Simulation summary

According to r2SCAN with spin–orbit coupling, valence-band holes in tetragonal K3(SeO4)F (I4/mcm, no. 140) has a Seebeck coefficient α for a doping density of 1e+18/cm³ at 600 K of 822 μV K⁻¹, a Seebeck coefficient α for a doping density of 1e+19/cm³ at 600 K of 623 μV K⁻¹, a Seebeck coefficient α for a doping density of 1e+20/cm³ at 600 K of 425 μV K⁻¹ and a Seebeck coefficient α for a doping density of 1e+21/cm³ at 600 K of 226 μV K⁻¹.

At the r2SCAN level, LaAgF4 (P4/mmm) shows a bulk elastic modulus of 74 GPa.

According to r2SCAN with spin–orbit coupling, valence-band holes in tetragonal BeCdGe2As4 (I-4, no. 82) (remark: The undoped crystal's own electrons and holes change the coefficient by 10 μV/K or more up to 10¹⁸ per cm³ at 600 K and up to 10¹⁹ at 900 K, and the second set's often at heavier doping and lower temperature too. Those values hang on the gap, and on giving electrons and holes the same relaxation time. r2SCAN usually makes a gap too narrow. HSE06 gives these bands a gap of 0.91 eV) has a Seebeck coefficient α for a doping density of 1e+18/cm³ at 900 K of 57 μV K⁻¹, a Seebeck coefficient α for a doping density of 1e+19/cm³ at 900 K of 396 μV K⁻¹, a Seebeck coefficient α for a doping density of 1e+20/cm³ at 900 K of 252 μV K⁻¹ and a Seebeck coefficient α for a doping density of 1e+21/cm³ at 900 K of 116 μV K⁻¹.

According to PBEsol, hexagonal Zr3PtNiAgAl3 (P-6, no. 174) has an E_f of -0.68 eV/atom.

According to r2SCAN+rVV10, tetradymite (Bi2Te2S) (R-3m) has an EFG asymmetry (Bi) of 0.00.

At the r2SCAN with spin–orbit coupling level, layered LiCrO2 (R-3m, no. 166) shows an orbital moment μ_L of Cr for spins parallel to [0.18 0.37 1] of -0.024 Bohr magnetons and an orbital moment μ_L of Cr for spins parallel to [0.50 1 −0.01] of -0.022 Bohr magnetons.

According to HSE06, trigonal In2Ga4O9 (P-3c1, no. 165) has a theoretical VBM–CBM gap of 3.71 eV.

According to r2SCAN+rVV10, orthorhombic K2Ba3Br8 (Cmmm, no. 65) has an electron effective mass of 3.70 mₑ.

At the r2SCAN level, tetragonal Fe4Ir2GaSi (P-4m2, no. 115) shows a reflectance (λ = 450 nm) of 45 %, a reflectance (λ = 550 nm) of 60 %, a reflectance (λ = 633 nm) of 62 % and a reflectance (λ = 650 nm) of 61 %.

At the HSE06 level, a H-on-O substitution (HO) (site 2 of 3) in monoclinic K6Fe2O5 (Cm, no. 8) (1 in 10) shows a theoretical largest eigenvalue gap in the neighborhood of the Fermi level of 1.421 eV, a theoretical highest occupied to lowest unoccupied eigenvalue gap of 1.421 eV, a total spin moment m_s of the cell of 1 Bohr magnetons and a maximum site-projected spin moment of 3.444 Bohr magnetons.

At the r2SCAN level, hexagonal Ba5Ga3Al2Sn (P-6m2, no. 187) shows a mean Bader effective charge Q_B of Ba of 1.10 e, a mean Bader effective charge Q_B of Ga of -1.14 e, a mean Bader effective charge Q_B of Al of 0.08 e and a mean Bader effective charge Q_B of Sn of -2.20 e.

At the r2SCAN+U level, rhombohedral Sc2AlMoO6 (R3, no. 146) (remark: without LO-TO splitting) shows a highest Γ-point phonon frequency of 682 cm^-1.